Simulation summary

antifluorite magnesium methanide by PET-OMat-S (machine-learned potential) → volume of the conventional unit cell 163.0 Å³, number of atoms in the cell 12, volume per atom 13.59 Å³
Ba2ZrTiO6 (Fm-3m) by LDA → unit-cell volume 527.3 Å³, number of formula units Z 4